AgFr$_5$O$_2$Se (space group P4/mmm)
functional: r²SCAN+rVV10
average volume of francium atoms by Bader partitioning: 42.4 Å^3
average volume of silver atoms by Bader partitioning: 33.8 Å^3
average volume of oxygen atoms by Bader partitioning: 16.2 Å^3
average volume of selenium atoms by Bader partitioning: 52.0 Å^3

Ni$_3$Sc$_4$Si (space group Pmm2), (001) surface
functional: the study of adsorption in the RPA (on RPBE's orbitals and structures)
RPA energy of atop CO relative to its most stable non-atop site: 0.24 eV

InGaZnO$_4$ (IGZO) (space group P2/m), Li$_{\mathrm{Zn}}$–Li$_{\mathrm{Zn}}$ pair, ordered arrangement of the alloy atoms
functional: HSE06
(2-/-) double acceptor level above the valence band: 1.23 eV
(2-/-) double acceptor level below the conduction band: 1.76 eV

Ge$_3$N$_4$Na (space group Aea2)
functional: r²SCAN+rVV10
compression modulus: 146 GPa

Al$_2$CaF$_2$O$_8$Sr$_5$ (space group Fmm2), Cr$_{\mathrm{Al}}$ defect
functional: r²SCAN with HSE06 band edges
acceptor ionization energy (-/0): 4.42 eV
(-/0) acceptor level below the conduction band: 1.58 eV
(2-/-) double acceptor level above the valence band: 5.13 eV
(2-/-) double acceptor level below the conduction band: 0.87 eV

Ag$_5$Ca$_2$Mg$_5$ (space group Pmmm)
functional: r2SCAN
V/N: 22.3 A^3/atom

NaAlO$_2$ (sodium aluminate) (space group P4$_1$2$_1$2)
functional: r2SCAN
Raman shift of the strongest line: 439 cm-1
percentage of the total Raman spectral area in the strongest line: 50
Raman efficiency dS/dΩ of the most intense line: 18 ×10⁻⁹ per cm per sr
combined scattering efficiency of all Raman-active modes: 36 ×10⁻⁹ per cm per sr
average electronic dielectric constant: 2.48

Cl$_9$Li$_2$PbRb$_3$ (space group P$\bar{3}$m1)
functional: r²SCAN+rVV10
distance to the convex hull: 32 meV atom⁻¹
E$_{coh}$: 3.20 eV atom⁻¹
crystallographic density D$_x$: 3.32 g/cm^3
formation energy with SOC: -1.806 eV atom⁻¹

Mg30ZnTiO32 (space group P4/mmm)
functional: r²SCAN+U
distance to the convex hull: 39 meV atom⁻¹
crystallographic density D$_x$: 3.75 g/cm^3

Ag2InF6 (space group P42/mnm)
functional: r2SCAN
calculated band gap of the insulating spin channel: 2.59 eV

La4RhSn8 (space group Pmm2)
functional: r2SCAN
NN Rh–Sn separation: 2.59 Å
d$_{NN}$(Sn–Sn): 2.91 Å
NN La–Sn separation: 3.31 Å

ordered GaP$_{0.4}$As$_{0.6}$ (space group I$\bar{4}$m2)
functional: r2SCAN
remark: without LO-TO splitting
highest Γ-point phonon frequency: 364 cm-1

open-framework silicon (Si24)
functional: r2SCAN
root-mean-square displacement of silicon atoms along a at 298 K: 0.081 Å
u$_{rms}$(Si) along b at 298 K: 0.077 Å
rms vibrational amplitude of silicon in the c direction at 298 K: 0.081 Å

Au$_2$Pd$_5$Y (space group Pbam)
functional: r2SCAN
average volume of yttrium atoms by Bader partitioning: 12.8 Å^3
average volume of palladium atoms by Bader partitioning: 16.5 Å^3
average volume of gold atoms by Bader partitioning: 19.0 Å^3

VPd9Sn2 (space group P4/mmm)
functional: r2SCAN
size of the spin moment per vanadium atom with spin-orbit interaction included: 1.69 μ_B

Bi$_2$CoSc$_6$ (space group P$\bar{6}$2m)
functional: r2SCAN
orbital-resolved DOS at E$_F$ for Sc 3d (eV⁻¹ per Sc atom): 0.72
orbital-resolved DOS at E$_F$ for Co 3d (eV⁻¹ per Co atom): 0.28
orbital-resolved DOS at E$_F$ for Bi 6s (eV⁻¹ per Bi atom): 0.007
orbital-resolved DOS at E$_F$ for Bi 6p (eV⁻¹ per Bi atom): 0.065